[r2SCAN with HSE06 band edges] Pb2NbO2(SeO3)2Cl (space group P21), Tl on Pb's site, site 2a at 0.18 0 0.2, in the growth that favours it most (remark: further charges may be stable): formation energy with the Fermi level at midgap = 0.52 eV
[r2SCAN with HSE06 band edges] cadmium beryllium sulfide Cd₄BeS₅ (space group I4̄, #82), cadmium-site vacancy (VCd), at the chemical potential limit most favorable to the defect (remark: further charges may be stable): formation energy with the Fermi level at midgap = 1.96 eV
[r2SCAN with HSE06 band edges] ZnRhF5 (space group C2/c), interstitial Zn, in the growth that favours it most (remark: further charges may be stable): formation energy with the Fermi level at midgap = 1.49 eV
[r2SCAN with HSE06 band edges] MgO (space group Fm-3m), interstitial Fe, in the growth that favours it most (remark: further charges may be stable): formation energy with the Fermi level at midgap = 8.28 eV
[r2SCAN with HSE06 band edges] Ba1 Hf1 O9 Si3 (space group P6̄c2, #188), phosphorus-on-silicon substitution (PSi), at the chemical potential limit most favorable to the defect: formation energy with the Fermi level at midgap = 0.07 eV
[r2SCAN+rVV10 with HSE06 band edges] 2H-MoS2 (space group P63/mmc), Pd on Mo's site, in the growth that favours it most: formation energy with the Fermi level at midgap = 3.18 eV
[r2SCAN+rVV10 with HSE06 band edges] CdS (cadmium monosulfide) (space group P6₃mc, #186), cadmium-on-sulfur antisite (CdS), Wyckoff position 2b at (1/3, 2/3, 0.44), growth conditions that minimize the defect formation energy: formation energy with the Fermi level at midgap = 1.48 eV
[r2SCAN with HSE06 band edges] LaLuO₃ (lanthanum lutetium oxide) (space group Pnma, #62), lutetium interstitial (Luᵢ), at the chemical potential limit most favorable to the defect: formation energy with the Fermi level at midgap = 2.35 eV
[r2SCAN with HSE06 band edges] Mg₃TeO₆ (magnesium orthotellurate) (space group R3, #146), hydrogen in an interstitial position (Hᵢ), at the chemical potential limit most favorable to the defect: formation energy with the Fermi level at midgap = 0.45 eV
[r2SCAN with HSE06 band edges] SrCaSi (space group Pnma), La on Sr's site, in the growth that favours it most: formation energy with the Fermi level at midgap = 0.02 eV
[r2SCAN with HSE06 band edges] I1 La1 O9 V2 (space group Pbcm, #57), oxygen interstitial (Oᵢ), chemical potentials set by the host's decomposition products (remark: further charges may be stable): formation energy with the Fermi level at midgap = 1.09 eV
[r2SCAN with HSE06 band edges] ScAl3C3 (space group P63/mmc), Sc on Al's site, site 4f at 1/3 2/3 0.63, in the growth that favours it most: formation energy with the Fermi level at midgap = 0.86 eV
[r2SCAN+rVV10 with HSE06 band edges] Ba2GeSb4S10 (space group P42/mbc), Sb vacancy, site 8h at 0.13 0.41 0, in the growth that favours it most (remark: further charges may be stable): formation energy with the Fermi level at midgap = 0.87 eV
[r2SCAN+rVV10 with HSE06 band edges] Cu2 Hg1 S1 Si1 Te3 (space group Cm, #8), tellurium-on-sulfur antisite (TeS), at the chemical potential limit most favorable to the defect (remark: Its formation energy is below zero at every Fermi level, so either the crystal takes up this defect in bulk, or a competing phase that would limit it isn't listed): formation energy with the Fermi level at midgap = -0.17 eV
[r2SCAN with HSE06 band edges] Ba4B2ON4 (space group Cmce), C on N's site, in the growth that favours it most: formation energy with the Fermi level at midgap = 1.36 eV
[r2SCAN with HSE06 band edges] Be1 Mg1 P4 Si2 (space group I4̄, #82), terbium-on-magnesium substitution (TbMg), at the chemical potential limit most favorable to the defect: formation energy with the Fermi level at midgap = 1.92 eV